First-principles data

* La<sub>2</sub>CoHfO<sub>6</sub> in #14: r2SCAN+U La RMS displacement per axis at 298 K 0.075 Å, Co RMS displacement per axis at 298 K 0.069 Å, Hf RMS displacement per axis at 298 K 0.061 Å, O RMS displacement per axis at 298 K 0.086 Å